DFT results

r2SCAN meta-GGA gives AuRuTa2 (No. 47) (spin-unpolarized) a mass per unit volume of 16.51 g cm⁻³, a cohesive energy of the solid of 6.61 eV atom⁻¹ and a D(EF) of 0.777 per eV per atom.
revTPSS gives the (010) surface of Al2GaPAs2 (Imm2) (5.9 Å film) (remark: doubtful: it includes the strain energy of another functional's geometry) a specific surface energy of 0.84 J/m2.
r²SCAN+rVV10 with HSE06 band edges gives I4/mmm Pt2Si(112) on P-4m2 AlGaAs2(100) [zincblende (110)] (remark: this method failed a lab check: a barrier's change between two metals on one substrate) a φBn of 0.98 eV and a φBp of 0.77 eV.
r²SCAN+DMFT at 600 K with a fixed double counting gives Co4Mn2YGe6 (No. 65) (double counting: fixed, bands: r2scan, kelvin: 600) a magnetic-ion PDOS normalized to the total DOS at the poorer DMFT gap edge (0 when the gap is absent or determined by a wide band) of 0.00 % and an average long-lived magnetic moment of the Mn atoms from DMFT of 2.35 μB.
r2SCAN meta-GGA gives Ag6PdCa2 (No. 12) a color coordinate L* of 88, a CIELAB red-green coordinate a* of -1, a color parameter b* of 14 and a CIELAB chroma C* of 14.
SevenNet-l3i5 (machine-learned potential) predicts that CeTeF (No. 129) has a modulus of rigidity (Hill average) of 20.21 GPa, a Hill Young's modulus EH of 53.29 GPa, a C11 of 88.30 GPa, a C12 of 49.81 GPa, a C13 of 32.92 GPa and a C33 of 54.36 GPa.
r²SCAN with HSE06 band edges predicts that a vanadium-for-zirconium substitution in TiZrPb2O6 (No. 160) has a number of unpaired electrons (q = +1) of 0.00, a number of unpaired electrons (q = 0) of 1, a number of unpaired electrons (q = -1) of 2 and a number of unpaired electrons (q = -2) of 3.
r2SCAN meta-GGA gives In2Ni3Mg (No. 191) a reflectivity (450 nm) of 43 %, a reflectivity (550 nm) of 48 %, a reflectivity (633 nm) of 58 % and a reflectivity (650 nm) of 60 %.
r²SCAN+rVV10 gives Cs2InCmI6 (No. 225) a net magnetisation of 7 μB per formula unit and a μ0M of 0.16 T.
r2SCAN meta-GGA predicts that Cu5SrAs2 (No. 71) has a color coordinate L* of 66, a CIELAB red-green coordinate a* of -6, a color parameter b* of -6 and a CIELAB chroma C* of 8.
r2SCAN meta-GGA predicts that FeGaGe (Fddd) has a plasma energy ħω_p of 3.34 eV, an rms Fermi velocity ⟨v_F²⟩^(1/2) of 3.96 ×10⁵ m/s, a ρλ of 18.9 ×10⁻¹⁶ Ω m², a minimum plasma energy ħω_p of 2.23 eV, a largest principal plasma frequency of 4.33 eV and a ρλ product along the best axis of 11.9 ×10⁻¹⁶ Ω m².
GGA-PBEsol gives wurtzite MgTe (-3% strain applied along the [11-20] axis) an electron effective mass of 0.17 m₀.
r2SCAN meta-GGA gives SnIrPu (No. 189) an unsigned on-site spin magnetic moment (Pu, w/ SOC) of 4.47 μB.
r²SCAN+rVV10 predicts that NbSeSBr2 (P-1) has a n(Nb 4d) per atom summed over filled states of 4.0, a n(Se 4p) per atom summed over filled states of 4.0, an occupied Se 4p band centre relative to the VBM of -3.63 eV, a n(S 3p) per atom summed over filled states of 4.1, an occupied S 3p band centre relative to the VBM of -3.99 eV and a n(Br 4p) per atom summed over filled states of 5.3.
MACE-MPA-0 (machine-learned potential) predicts that AlInLi2Se4 (No. 82) has a volume of 25.3 Å^3/atom.
r2SCAN meta-GGA gives CoCa2 (No. 139) an ε′(633 nm) of -3.8 and an absorptive part ε2 of the complex permittivity for 633 nm light of 14.